DFT results

rev-vdW-DF2 gives a 2D form of PbClI (space group P3m1) (2-layer slab) a cleaving energy of 0.19 J m⁻². HSE06+BSE predicts that C3BrN (space group P2_1/m) (at 3 gigapascals) has an electron–hole binding energy of the lowest direct excitonic state of 1.711 eV and a refractive index n at 589 nm with electron-hole interaction of 2.186. DFT (r2SCAN) predicts that Rb3TaO8 (space group I-42m) (T = 300 K) has a frequency at 50% cumulative lattice thermal conductivity of 37 cm-1. DFT (r2SCAN) predicts that ZnHfGe (space group P4/nmm) has an average imaginary part of the interband relative permittivity (800–2500 nm) of 31. DFT (r2SCAN) gives Al4Sr3Si2 (space group C2/m) an average imaginary part of the interband relative permittivity (800–2500 nm) of 9.6. DFT (LDA) predicts that SnGe (space group F-43m) ((110) in-plane biaxial strain of -1.5%) has an electronic density of states near the Fermi level (within about 0.2 eV) of 0.040 states/eV per atom, an energy difference ΔE with respect to the unstrained lattice of 4.650 meV/atom and a mean biaxial stress (tension positive) of -1.785 GPa. r²SCAN+rVV10 gives C20H13IO2S (space group P-1) a magnitude of the I quadrupole coupling constant of 1823 MHz and a highest I NQR frequency of 547 MHz. DFT (r2SCAN) predicts that La8Ag2Au (space group C2/m) has a gold 5d occupation number per atom of 9.5 and a centre of gravity of the occupied Au 5d states with respect to the Fermi energy of -4.96 eV. r²SCAN+rVV10 gives YAgCs2Cl6 (space group Fm-3m) a shear modulus μ of 11.9 GPa, an E-modulus of 31.7 GPa, a ν of 0.33, a mass per unit volume of 3.74 g/cc, a bulk modulus −V(∂P/∂V) of 31.6 GPa and an A^U of 0.18. HSE06 + spin-orbit coupling gives holes in Ba4AsPO (space group Cmcm) a (PF/τ)_max (300 K) of 7.9 ×10¹⁰ W/(m K² s), a (PF/τ)_max (600 K) of 21 ×10¹⁰ W/(m K² s) and a (PF/τ)_max (900 K) of 32 ×10¹⁰ W/(m K² s). WC gives NiRh2LiC (space group P4/mmm) a computed VBM–CBM gap of 0.00 eV. r²SCAN+rVV10 gives C2/m Al2O3(100) on Fm-3m RbCl(100) a work of separation per unit area of 0.286 J m⁻², a shortest nearest-neighbour distance across the interface of 2.55 Å and an interfacial dipole energy of 0.487 eV. DFT (r2SCAN) predicts that IrRhMoV (space group Pmmm) has an iridium 5d occupation number per atom of 7.9 and a centre of gravity of the occupied Ir 5d states with respect to the Fermi energy of -3.45 eV. DFT-PBEsol predicts that the (11-20) Cu2Co5 surface (space group R-3m) (film 6.2 angstroms in thickness) has a net magnetic moment μ of 1.24 Bohr magnetons per atom. Experiment gives TiO2 (phase not stated) a band gap of 3.03 eV (0 K, direct). hybrid DFT (HSE06) predicts that TiO2 (space group C2/c) has a computed VBM–CBM gap of 4.84 eV. DFT-PBEsol gives the N(Se) defect (next to 1 Ga and 3 Ni) in GaNi5Se8 (space group I-4m2) (on 1 of 16 sublattice sites) an electronic density of states near the Fermi level (within about 0.4 eV) of 0.597 states/eV per atom. hybrid DFT (HSE06) gives the O(i) defect in La2O6S (space group C2/c) (remark: further charges may be stable) an ε(2+/0) − E_v of 1.03 eV, an E_c − ε(2+/0) of 5.76 eV, an ε(0/2-) − E_v of 3.39 eV and an E_c − ε(0/2-) of 3.40 eV. r²SCAN+U predicts that Ca3FeRhO6 (space group R-3c) has a conduction-band effective mass parallel to the ab plane of 16 m_e and an electron effective mass m_e* along the c direction of 36 m_e. r²SCAN+rVV10 with HSE06 band edges gives I41/amd Mg2NF(101) on Pnma BaCO3(001) a valence-band offset (Mg2NF minus BaCO3) of 2.49 eV and a conduction-band offset (Mg2NF minus BaCO3) of -0.0999 eV. hybrid DFT (HSE06) gives MnBiSr3O6 (space group P2_1/c) a computed direct gap E_g^dir of 3.09 eV and a computed band-gap energy (incl. SOC) of 2.87 eV. DFT (r2SCAN) gives the (0001) surface of C40 VSi2 (space group P6422) (ending in VSi2 over VSi2) a direction-averaged surface stress (tensile positive) of 3.4 N/m. optPBE-vdW predicts that AlZnAsO (space group Pca2_1) has a ΔE_f of -1.11 eV atom⁻¹. DFT (r2SCAN) gives Zn2Cu2Mg3P4 (space group P-3m1) a computed VBM–CBM gap of 0.00 eV. r²SCAN+rVV10 gives VNiK2S4 (space group Fddd) an electric field gradient (EFG) V_zz at potassium nuclei of 1.11 ×10²¹ V/m², a η of the EFG at K of 0.84, a magnitude of the K quadrupole coupling constant of 1.61 MHz, a highest K NQR frequency of 0.896 MHz, an electric field gradient (EFG) V_zz at nickel nuclei of -13.2 ×10²¹ V/m² and a η of the EFG at Ni of 0.25. r²SCAN+rVV10 predicts that ZrSrNa2Cl8 (space group P2/m) has an energy above the convex hull of 62 meV/atom, a cohesive energy E_c of 4.03 eV atom⁻¹ and a mass per unit volume of 2.57 g/cc. r²SCAN+U predicts that scheelite-type CrYO4 has an yttrium 4d occupation number per atom of 1.1, a centroid of the occupied Y 4d PDOS (E_VBM = 0) of -4.39 eV, a chromium 3d occupation number per atom of 3.9, a centroid of the occupied Cr 3d PDOS (E_VBM = 0) of -4.62 eV, an oxygen 2p occupation number per atom of 4.8 and a centroid of the occupied O 2p PDOS (E_VBM = 0) of -3.70 eV. r²SCAN+rVV10 predicts that the (110) Zn3MgTe4 surface (space group I-42m) has a surface electron affinity at the semilocal level of 3.56 eV and a semilocal ionisation potential IP = E_vac − E_V of 5.57 eV. HISS gives NbRuIrCo (space group Pmmm) (at 3 GPa) a computed VBM–CBM gap of 0.00 eV. PET-OMat-S (machine-learned potential) gives Ta2TiVC3 (space group Cm) (remark: without LO-TO splitting) a maximum zone-center phonon frequency (no LO-TO splitting) of 700 cm-1. mBJ predicts that Mg3Se2S (space group Pm) has a harmonic average of the effective mass of holes over crystal directions of 0.944 m_e. MACE-MPA-0 (machine-learned potential) gives CdPrKSe3 (space group Cmcm) a bulk elastic modulus of 22 GPa. DFT (r2SCAN) predicts that AuCu2Y2 (space group P4/mbm) has a density of states at the Fermi level of 0.78 per eV per atom.